Computed values

Q: What does LAK give for Al<sub>3</sub>InSb<sub>4</sub> [P-43m]?
A: The atomic volume is 32.3 A^3/atom.

Q: What does DFT-r2SCAN give for La<sub>5</sub>AgAl<sub>4</sub> [P4/mmm]?
A: The atomic volume is 27.7 A^3/atom.

Task: estimate the DFT-PBEsol result for LaAg<sub>4</sub>In [F-43m].
Answer: atomic volume 20.4 A^3/atom

Q: What does DFT-PBEsol give for SrLaBiS [R3m]?
A: The atomic volume is 31.1 A^3/atom.

Q: What does r2SCAN+rVV10 give for K<sub>3</sub>YPu<sub>2</sub>Te<sub>6</sub> [C2/m]?
A: The atomic volume is 36.0 A^3/atom.

Task: estimate the SCAN+rVV10 result for Y<sub>3</sub>ZnN [P4/mmm].
Answer: atomic volume 20.7 A^3/atom

Task: estimate the r2SCAN+rVV10 result for Cs2TlPbBr6 [P21/c].
Answer: atomic volume 38.4 A^3/atom

Task: estimate the DFT-r2SCAN result for a chemically disordered alloy of B<sub>x</sub>Ru<sub>1−x</sub>As (x = 0.933) [F-43m].
Answer: atomic volume 14.1 A^3/atom

Q: What does DFT-PBEsol give for Cs<sub>2</sub>PuBr<sub>3</sub>Cl<sub>3</sub> [P1]?
A: The atomic volume is 34.0 A^3/atom.

Q: What does r2SCAN+rVV10 give for Sr<sub>3</sub>Au<sub>4</sub>Bi<sub>2</sub> [C2/m]?
A: The atomic volume is 27.7 A^3/atom.

Task: estimate the r2SCAN+rVV10 result for a chemically disordered alloy of Ge<sub>x</sub>Zn<sub>1−x</sub>Te (x = 0.756) [R3m] (remark: The semilocal gap was 0.06 eV narrower at other k-points than at the end members' valleys, so the gap is too wide by about that).
Answer: atomic volume 27.5 A^3/atom

Task: estimate the DFT-r2SCAN result for TiTlB [Cmcm].
Answer: atomic volume 16.2 A^3/atom